Calculated properties

cubic MoSBr (No. 216); r2SCAN; average self-force constant of Mo: 389 N/m; average self-force constant of S: 226 N/m; average self-force constant of Br: 90 N/m
tetragonal SrMgBiF (No. 129); r2SCAN+rVV10; average self-force constant of Sr: 71 N/m; average self-force constant of Mg: 76 N/m; average self-force constant of Bi: 91 N/m; average self-force constant of F: 54 N/m
monoclinic SrTiO3 (strontium titanate) (No. 11); r2SCAN; average self-force constant of Sr: 123 N/m; average self-force constant of Ti: 505 N/m; average self-force constant of O: 207 N/m
orthorhombic ordered Ba0.5Ca1.5Ge (No. 26); r2SCAN; average self-force constant of Ba: 55 N/m; average self-force constant of Ca: 59 N/m; average self-force constant of Ge: 63 N/m
trigonal Th2PON (No. 156); r2SCAN; average self-force constant of Th: 232 N/m; average self-force constant of P: 122 N/m; average self-force constant of O: 128 N/m; average self-force constant of N: 155 N/m
MgZn2S3 (Cmc21); r2SCAN; average self-force constant of Mg: 113 N/m; average self-force constant of Zn: 109 N/m; average self-force constant of S: 145 N/m
tetragonal Sr2As (No. 139); r2SCAN+rVV10; average self-force constant of Sr: 56 N/m; average self-force constant of As: 57 N/m
Sr3CaMnO6 (R-3c); r2SCAN+U; average self-force constant of Sr: 126 N/m; average self-force constant of Ca: 193 N/m; average self-force constant of Mn: 415 N/m; average self-force constant of O: 153 N/m
hexagonal Ni3Sn; r2SCAN; average self-force constant of Ni: 124 N/m; average self-force constant of Sn: 182 N/m
hexagonal La3MgAlS7 (No. 173); r2SCAN; average self-force constant of La: 112 N/m; average self-force constant of Mg: 96 N/m; average self-force constant of Al: 214 N/m; average self-force constant of S: 111 N/m
orthorhombic CuCoSnS4 (No. 74); r2SCAN; average self-force constant of Cu: 63 N/m; average self-force constant of Co: 214 N/m; average self-force constant of Sn: 206 N/m; average self-force constant of S: 161 N/m
monoclinic PbTaF7 (No. 11); r2SCAN; average self-force constant of Pb: 76 N/m; average self-force constant of Ta: 708 N/m; average self-force constant of F: 140 N/m
rhombohedral CaGa2As2 (No. 166); r2SCAN; average self-force constant of Ca: 67 N/m; average self-force constant of Ga: 126 N/m; average self-force constant of As: 131 N/m
cubic TaMnRuSn (No. 216); r2SCAN; average self-force constant of Ta: 217 N/m; average self-force constant of Mn: 185 N/m; average self-force constant of Ru: 243 N/m; average self-force constant of Sn: 228 N/m
trigonal BaSn2Te3 (No. 164); r2SCAN+rVV10; average self-force constant of Ba: 64 N/m; average self-force constant of Sn: 36 N/m; average self-force constant of Te: 54 N/m
tetragonal Tb2O(SeO3)2 (No. 138); r2SCAN; average self-force constant of Tb: 216 N/m; average self-force constant of Se: 549 N/m; average self-force constant of O: 218 N/m